Computed values

Within r2SCAN+rVV10, RuIr2O7 [#131] (remark: the magnetic order is undecided) is found to have a largest atomic moment of 0.35 μB, a magnetisation of 0.14 T and a size of the spin polarisation at Fermi level of 28 %.
Within r2SCAN+rVV10, hexagonal La (0001)/tetragonal ZnF2 (100) is found to have a shortest distance across of 2.34 Å and an interface dipole of -0.97 eV.
CeIr2Zn20 [Fd-3m] was studied in DFT-r2SCAN, where its volume equals 15.3 Å³/atom.
Sr3In9Al2 [#71] was studied in DFT-r2SCAN, where its plasma frequency equals 4.66 eV, its rms Fermi velocity equals 7.67 ×10⁵ m/s, its resistivity times mean free path equals 18.8 ×10⁻¹⁶ Ω m², its lowest plasma frequency equals 4.41 eV, its highest plasma frequency equals 4.95 eV and its resistivity times mean free path along best axis equals 16.0 ×10⁻¹⁶ Ω m².
Zn4B6O12Te [I-43m] was studied in DFT-r2SCAN, where its largest shear thickness coupling k2 equals 0.0 %, its largest clamped film e31f equals 0.04 C/m² and its largest harvesting figure equals 0.02 GPa.
Within DFT-r2SCAN, Y2Au6In [#12] is found to have a states at the Fermi level per eV per atom of its element (Y 4d) of 0.58, a states at the Fermi level per eV per atom of its element (Au 5d) of 0.052, a states at the Fermi level per eV per atom of its element (In 5s) of 0.077 and a states at the Fermi level per eV per atom of its element (In 5p) of 0.43.
Within r2SCAN+rVV10, orthorhombic GeS (100)/TiO2 (100) (P42/mnm), coincidence cell 2 is found to have a work of separation of 0.282 J/m², a shortest distance across of 2.90 Å and an interface dipole of -0.396 eV.
CaY2MgO [#123] was studied in DFT-r2SCAN, where its states at the Fermi level per eV per atom of its element (Ca 3d) equals 0.75, its states at the Fermi level per eV per atom of its element (Y 4d) equals 1.33 and its states at the Fermi level per eV per atom of its element (O 2p) equals 0.015.